We ran r²SCANh on trigonal lead orthophosphate (space group P3) and found that its unit-cell volume (39 atoms) is 601.4 Å³ and its volume per atom is 15.42 Å³.